Calculated properties

With r²SCAN+rVV10 shifted to the HSE06 gap, we obtain for IP21Rb4 in Cmcm, orthorhombic a refractive index in the long-wavelength limit of 2.46, a high-frequency relative permittivity of 6.07, an index of refraction at 589 nm of 2.68, a birefringence Δn at long wavelengths of 0.231, a birefringence value (Δn) at λ = 589 nm of 0.287 and a direct absorption onset at α = 1 μm⁻¹ of 2.46 eV.

With r²SCAN+rVV10 shifted to the HSE06 gap, we obtain for Cl5CsCuLa in C2/c, monoclinic a refractive index in the long-wavelength limit of 1.73, a high-frequency relative permittivity of 2.99, an index of refraction at 589 nm of 1.77, a birefringence Δn at long wavelengths of 0.059, a birefringence value (Δn) at λ = 589 nm of 0.071 and an Abbe no. of 24.